Crystal & Space group & Method & Unit cell volume [Å³] & Number of formula units Z \\
\hline
Li$_{2}$AlGaS$_{3}$Se & P1, triclinic & rVV10 & 168.0 & 1 \\